formula, space group, theory, result
Sr6Ge5N2, "Pmmn, No. 59", r²SCAN, cell volume 659.4 Å³; number of atoms in the cell 26
CaAl2Se4, Cccm, HSE, volume of the unit cell 710.4 Å³; number of atoms in the cell 28; volume per atom 25.37 Å³
PbZrSn2O6, "P4mm, No. 99", GGA-PBEsol, unit-cell volume 139.2 Å³; number of atoms in the cell 10
MgHf3N, Pm-3m, GGA-PBEsol, unit-cell volume 86.28 Å³; number of atoms in the cell 5; volume per atom 17.26 Å³
FeLiGe2O6, "C2/c, No. 15", r2SCAN+U, unit cell volume (Z = 4) 436.0 Å³
SrC4O4, "I41/amd, No. 141", r²SCAN, volume of the unit cell (Z = 4) 544.2 Å³
Ca6Mg3CdAl2, I4mm, GGA-PBEsol, volume of the conventional unit cell (24 atoms) 662.8 Å³
WS3, "P4/ncc, No. 130", GGA-PBEsol, unit cell volume (16 atoms) 383.5 Å³; volume per atom 23.97 Å³
ordered CrTi2Ta0.5Nb0.5N4, "C2/m, No. 12", SevenNet-0 (machine-learned potential), conventional cell volume 312.6 Å³; number of atoms in the cell 32
Ag5Pt3, "P4/mmm, No. 123", r²SCAN, unit cell volume 131.4 Å³; number of formula units Z 1; volume per atom 16.43 Å³
WCaBa2O6, "I4/m, No. 87", GGA-PBE, unit cell volume (20 atoms) 304.0 Å³
Sn3CdTe4, "P4/mmm, No. 123", PET-OMat-S (machine-learned potential), unit cell volume 254.9 Å³; number of atoms in the cell 8
ZnRu4Ti5, "P4/mmm, No. 123", r²SCAN, conventional cell volume 145.6 Å³; number of atoms in the cell 10
α-Ga2O3, -, GGA-PBEsol, "unit cell volume (hexagonal axes, Z = 6) 292.1 Å³"
AlScN2, "R-3m, No. 166", WC, unit cell volume (hexagonal axes) 117.1 Å³; number of formula units Z 3
ordered Hf0.25Zr0.75O2, "P-4m2, No. 115", PW91, unit-cell volume 137.3 Å³; number of atoms in the cell 12
Bi2SnHf6, "P-62c, No. 190", PET-MAD-S 1.6 (machine-learned potential), unit-cell volume 409.7 Å³; number of atoms in the cell 18; volume per atom 22.76 Å³
Na3Mg4Y, P4/mmm, SevenNet-l3i5 (machine-learned potential), unit cell volume (Z = 1) 227.5 Å³
Fe4HfAs2, "P42/mnm, No. 136", GGA-PBE, conventional cell volume 188.4 Å³; number of formula units Z 2; volume per atom 13.46 Å³
SrGeSe2, "Cm, No. 8", LAK, conventional cell volume (Z = 2) 240.8 Å³; volume per atom 30.10 Å³
CoLa2SrBaTe2O12, "R3, No. 146", MACE-MPA-0 (machine-learned potential), cell volume V (hexagonal axes) 789.2 Å³; number of formula units Z 3
InBNP, "P3m1, No. 156", PBEsol0, conventional cell volume (4 atoms) 53.93 Å³
Al3PAsSb, P3m1, GGA-PBE, unit cell volume (Z = 1) 148.2 Å³
Ni5PtCo3Fe3, "Pm, No. 6", PET-OMat-S (machine-learned potential), unit-cell volume (12 atoms) 137.9 Å³
Sc3SbS6, "C2/m, No. 12", r²SCAN, unit cell volume (20 atoms) 455.8 Å³; volume per atom 22.79 Å³
ordered Bi2S1.5Se1.5, "C2/m, No. 12", PBE+D3(BJ), conventional cell volume (20 atoms) 538.3 Å³
NiTi, Pnma, r²SCAN, volume of the conventional unit cell 106.9 Å³; number of formula units Z 4; volume per atom 13.36 Å³
Ga3ZnNi4, "Im-3m, No. 229", r²SCAN, unit cell volume 189.3 Å³; number of atoms in the cell 16
HgAg2Cs2As2, "C2/m, No. 12", r²SCAN, conventional cell volume 562.2 Å³; number of atoms in the cell 14
PdNiPt2Si4, "Pm, No. 6", PET-OMat-S (machine-learned potential), conventional cell volume (Z = 2) 232.1 Å³; volume per atom 14.51 Å³
AgTeSeBr, "P21/c, No. 14", r2SCAN+rVV10, cell volume V 457.4 Å³; number of formula units Z 4; volume per atom 28.59 Å³
ZrSe3, "P21/m, No. 11", r2SCAN+rVV10, volume of the conventional unit cell 192.6 Å³; number of atoms in the cell 8; volume per atom 24.07 Å³